DFT results

compound	space group	system	method	remark	result
niobium oxyphosphate	P4/n	electron carriers	HSE06 + spin-orbit coupling	-	maximum PF/τ at 300 K 16 ×10¹⁰ W/(m K² s); maximum PF/τ at 600 K 32 ×10¹⁰ W/(m K² s); maximum PF/τ at 900 K 38 ×10¹⁰ W/(m K² s)
calcium manganese oxide (Ca6MnO8)	Fm-3m	-	HSE06	with a line 100% as strong at 358 cm⁻¹	strongest IR-active phonon frequency from the HSE06 hybrid functional 258 1/cm
C19H21NO3	P1	-	r2SCAN+rVV10 shifted to the HSE06 gap	-	n∞ 1.72; high-frequency dielectric constant 2.97; refractive index n (λ = 589 nm) 1.76; Δn (long-wavelength limit) 0.138; refractive-index anisotropy at 589 nm 0.154; Vd 30
HgCdO2(100)/hexagonal CdS(11-20) interface	-	-	r2SCAN+rVV10 with HSE06 band edges	-	valence band lineup (film measured from the substrate) 0.198 eV; conduction band lineup (film measured from the substrate) -0.142 eV
intermetallic Hf2W3	R-3m	-	r²SCAN	-	atomic volume 17.6 A^3/atom
intermetallic CaHfTiIr2	I-4m2	-	r²SCAN	-	bulk modulus 133 GPa
cesium aluminum sulfide (Cs3AlS3)	P21/c	-	r2SCAN+rVV10	-	atomic volume 33.3 A^3/atom
cadmium platinum antimonide (CdPt5Sb)	P4/mmm	-	PET-OMat-S (machine-learned potential)	-	G_Hill 51.00 GPa; Hill Young's modulus EH 139.0 GPa; elastic stiffness constant C11 210.9 GPa; elastic stiffness constant C12 148.7 GPa; elastic stiffness constant C13 143.8 GPa; elastic stiffness constant C33 219.9 GPa
BaAg2SnSe2S2	C2	-	r2SCAN and r2SCAN+rVV10	signs depend on the cell's orientation	ionic contribution to the electro-optic coefficient r43 -2.84 pm/V; ionic contribution to the electro-optic coefficient r32 -2.76 pm/V; ionic contribution to the electro-optic coefficient r12 2.65 pm/V; ionic contribution to the electro-optic coefficient r61 2.52 pm/V; ionic contribution to the electro-optic coefficient r63 -1.04 pm/V; ionic contribution to the electro-optic coefficient r41 0.70 pm/V
Mg2SeS	R-3m	Mg vacancy	r2SCAN with HSE06 band edges	-	number of unpaired electrons in the -1 charge state 1; number of unpaired electrons in the -2 charge state 0.00
N2O	Pnma	-	r2SCAN+D3(BJ)	-	calculated electronic band gap 6.24 eV
Mo0.75W0.25Te2 on WSe2	-	-	r2SCAN+rVV10	-	binding energy per unit area 17.32 meV/Å²; d_interlayer 3.736 angstrom; interface dipole -0.044 eV